| crystal | space group | case | theory | remark | result |
|---|---|---|---|---|---|
| In3Al2P4As | Imm2 | - | B3PW91 | - | calculated lowest direct bandgap 2.282 eV |
| NpIn₂KI₆ | R3, No. 146 | - | r²SCAN+U | - | calculated smallest direct band-gap energy Eg,dir 2.28 eV; calculated SOC-corrected band gap 2.36 eV |
| pyrochlore In₂Mn₂O₇ | - | - | HSE06 | - | calculated smallest direct band-gap energy Eg,dir 3.13 eV |
| Ru2O5 | C2/m | - | r²SCAN | - | Vzz(Ru) 7.96 ×10²¹ V/m²; EFG asymmetry parameter η at the Ru site 0.90; Ru NQCC (absolute value) 88.6 MHz; frequency of the uppermost Ru NQR line 23.8 MHz |
| TiTaPdCu | P4mm | - | r²SCAN | - | Vzz(Ti) 1.63 ×10²¹ V/m²; EFG asymmetry parameter η at the Ti site 0.00; Ti NQCC (absolute value) 9.76 MHz; frequency of the uppermost Ti NQR line 2.09 MHz; Vzz(Ta) 8.67 ×10²¹ V/m²; EFG asymmetry parameter η at the Ta site 0.00 |
| BiNi₂Te | P6̄m2, No. 187 | - | r²SCAN+rVV10 | - | V/N 18.5 A^3/atom |
| SnCaP₄O₁₂ | C2/c, No. 15 | - | r²SCAN | - | hole effective mass along c 1.8 mₑ; b-axis hole effective mass 2.6 mₑ |
| AlGaB₂P₄ | Amm2, No. 38 | -3% biaxial strain in the (001) plane, other dimensions held | vdW-DF2 | - | lowest optical phonon frequency at Γ (imaginary shown as negative) 107.8 cm⁻¹ |
| ZnZrGe | Pnma, No. 62 | - | r²SCAN | - | ρλ along the worst axis 58.9 ×10⁻¹⁶ Ω m² |
| Zn₇Ca₂F₁₈ | P1̄, No. 2 | - | HSE06 | - | calculated energy band gap 6.68 eV |
| Nb₂MgB₆ | P6/mmm, No. 191 | - | the RPA on formation and cohesion (on r²SCAN's orbitals) | - | atomisation energy per atom within the random phase approximation (RPA) 6.01 eV/atom; formation energy from exact exchange plus RPA correlation (EXX+RPA) -0.579 eV/atom |
| Sn₄Ag₄Dy₃ | Immm, No. 71 | - | r²SCAN | 4f levels left out | calculated energy band gap 0.00 eV |
| rocksalt SnAs | - | - | r²SCAN | - | theoretical density 6.76 g/cm³; ΔE vs. competing phases 26 meV/atom; crystal binding energy relative to isolated atoms 3.09 eV/atom; DOS at the Fermi level 0.31 per eV per atom |
| InPd₄Ba₂Ge | P3̄m1, No. 164 | - | r²SCAN | - | elastic modulus c11 113 GPa; elastic modulus c12 55.1 GPa; elastic modulus c13 32.2 GPa; elastic modulus c33 79.8 GPa; elastic modulus c44 12.2 GPa; elastic modulus c14 1.4 GPa |
| CaC₂S₂O₆F₆ | R3̄, No. 148 | - | HSE06 | - | calculated smallest direct band-gap energy Eg,dir 8.72 eV; calculated SOC-corrected band gap 8.56 eV |
| PtNbB(100) | Cmcm, No. 63 | PtNbB termination above PtNbB | r²SCAN | - | change in distance of the outermost Nb atoms from the slab midplane on relaxation -0.19 Å; change in distance of the outermost Pt atoms from the slab midplane on relaxation 0.01 Å; change in distance of the outermost B atoms from the slab midplane on relaxation -0.16 Å |